Crystal	Symmetry	Case	Method	Remark	Result
trigonal PbRu2S6	P-31m, #162	at 4 GPa	PBEsol+DMFT	-	highest long-lived on-site d-electron moment in the paramagnetic (PM) phase 0.000 μ_B; max. d-shell μ_inst 1.362 μ_B
orthorhombic Mg2Pd8Zn	Cmmm, #65	-	PBEsol+DMFT	-	highest long-lived on-site d-electron moment in the paramagnetic (PM) phase 0.047 μ_B; max. d-shell μ_inst 0.521 μ_B
rhombohedral NiTeO2	R-3m, #166	O-site N (NO), 1 in 16	PBEsol+DMFT	-	highest long-lived on-site d-electron moment in the paramagnetic (PM) phase 1.851 μ_B; max. d-shell μ_inst 1.894 μ_B
orthorhombic TiHf2NbO8	Pmm2, #25	Hf-site Ta (TaHf) (site 2 of 2), 1 in 4	PBEsol+DMFT	-	highest long-lived on-site d-electron moment in the paramagnetic (PM) phase 0.104 μ_B; max. d-shell μ_inst 1.447 μ_B
orthorhombic potassium metatitanate (K2TiO3)	Cmcm, #63	K-site Cs (CsK), 1 in 12	PBEsol+DMFT	-	highest long-lived on-site d-electron moment in the paramagnetic (PM) phase 0.036 μ_B; max. d-shell μ_inst 1.211 μ_B
rhombohedral ZrMnZnCu3	R3m, #160	-	PBEsol+DMFT	-	highest long-lived on-site d-electron moment in the paramagnetic (PM) phase 3.358 μ_B; max. d-shell μ_inst 3.521 μ_B
orthorhombic Hf3Nb3Pt2	Pmm2, #25	-1.5% uniaxial strain along [010]	PBEsol+DMFT	-	highest long-lived on-site d-electron moment in the paramagnetic (PM) phase 0.133 μ_B; max. d-shell μ_inst 1.748 μ_B; effective mass enhancement 1.068
orthorhombic cobalt sulfarsenide (CoAsS)	Pmn21, #31	-	PBEsol+DMFT	-	highest long-lived on-site d-electron moment in the paramagnetic (PM) phase 0.031 μ_B; max. d-shell μ_inst 1.322 μ_B
NiZnGeO4	Cmcm	-	PBEsol+DMFT	not the ground state	highest long-lived on-site d-electron moment in the paramagnetic (PM) phase 1.885 μ_B; max. d-shell μ_inst 1.915 μ_B
MnPt7Si2	I4/mmm	-3% uniaxial strain along [001], other dimensions held	PBEsol+DMFT	-	highest long-lived on-site d-electron moment in the paramagnetic (PM) phase 3.991 μ_B; max. d-shell μ_inst 4.091 μ_B
L10 CoPt	-	+3% biaxial strain in the (001) plane	PBEsol+DMFT	-	highest long-lived on-site d-electron moment in the paramagnetic (PM) phase 1.414 μ_B; max. d-shell μ_inst 1.849 μ_B; effective mass enhancement 3.330
triclinic PdS2Cl6	P-1, #2	at 4 GPa	PBEsol+DMFT	-	highest long-lived on-site d-electron moment in the paramagnetic (PM) phase 0.021 μ_B; max. d-shell μ_inst 0.816 μ_B
Co5Pb	Cmmm	-	PBEsol+DMFT	-	highest long-lived on-site d-electron moment in the paramagnetic (PM) phase 0.770 μ_B; max. d-shell μ_inst 1.588 μ_B; effective mass enhancement 2.265
orthorhombic TaNiB	Cmcm, #63	at 8 GPa	PBEsol+DMFT	-	highest long-lived on-site d-electron moment in the paramagnetic (PM) phase 0.049 μ_B; max. d-shell μ_inst 1.040 μ_B; effective mass enhancement 1.181
MnPdTe4	-	(010) slab, about 8 Å thick ({11-20} on the underlying hexagonal axes), with Cd for the outermost Mn	PBEsol+DMFT	-	highest long-lived on-site d-electron moment in the paramagnetic (PM) phase 2.773 μ_B; max. d-shell μ_inst 3.071 μ_B
Hf9Ta2NbO3	P-3m1	-2.25% uniaxial strain along [0001]	PBEsol+DMFT	-	highest long-lived on-site d-electron moment in the paramagnetic (PM) phase 0.140 μ_B; max. d-shell μ_inst 1.746 μ_B; effective mass enhancement 1.018